Na₂N₂O₃·H₂O in Pbcm / r²SCAN / slope of E_g versus pressure: -20.3 meV/GPa / calculated band-gap deformation potential dE_g/d ln V: 0.81 eV / calculated hydrostatic deformation potential of the lowest direct gap (dE/d ln V): 0.87 eV / bulk modulus B: 39.9 GPa
57R-silicon carbide / r²SCAN / hole effective mass m_h* in the (001) plane: 1.2 m_e / hole effective mass along [001]: 3.1 m_e; vs expt.: SiC (4H, P63mc): hole mass = 0.66 m_e (in the basal plane, 298 K), hole mass = 1.75 m_e (along c, 298 K)